First-principles data

C20H15I2NO (P-1) / r2SCAN+rVV10 / electric field gradient Vzz at O: -14.6 ×10²¹ V/m² / EFG asymmetry parameter η at the O site: 0.23 / abs(CQ) for O: 9.06 MHz / maximum oxygen nuclear quadrupole resonance (NQR) frequency: 2.69 MHz / electric field gradient Vzz at N: -8.82 ×10²¹ V/m² / EFG asymmetry parameter η at the N site: 0.06
chalcopyrite MgSiP2 (I-42d), Si vacancy / r2SCAN with HSE06 band edges / double donor level (2+/1+) above Ev: 0.81 eV / double donor level (2+/1+) below Ec: 1.19 eV / donor level (1+/0) above Ev: 0.98 eV / donor level (1+/0) below Ec: 1.02 eV
Ra2PtPuO6 (Fm-3m, No. 225) / r2SCAN meta-GGA / E_f: -2.49 eV per atom
Cu3VO6 (Cmc21) / HSE06 hybrid DFT / electronic dielectric constant: 4.81 / index of refraction: 2.19 / refractive index anisotropy (Δn): 0.497 / normal-incidence reflectance below the band gap: 0.140 / αel: 16.6 Å³ per formula unit